## Al3Ga3Sr4O12Te (P-43n)
DFT (r2SCAN) results
total magnetic moment per atom: 0.00 μ_B/atom

## RhLuAs (P-62m)
DFT (r2SCAN) results
total magnetic moment per atom: 0.00 μ_B/atom

## Al2AgSbTe2 (I-4m2)
r²SCAN+rVV10 results
total magnetic moment per atom: 0.00 μ_B/atom

## IrV2N (P-6m2)
DFT (r2SCAN) results
total magnetic moment per atom: 0.00 μ_B/atom

## KBeCl3 (R3m)
hybrid DFT (HSE06) results
total magnetic moment per atom: 0.00 μ_B/atom

## FeCuOTe (P3m1)
DFT (r2SCAN) results
remark: not the ground state
total magnetic moment per atom: 1.04 μ_B/atom

## RbNaSn2O3 (R32)
hybrid DFT (HSE06) results
total magnetic moment per atom: 0.00 μ_B/atom

## Sn2CuNi (Pmma)
DFT (r2SCAN) results
total magnetic moment per atom: 0.00 μ_B/atom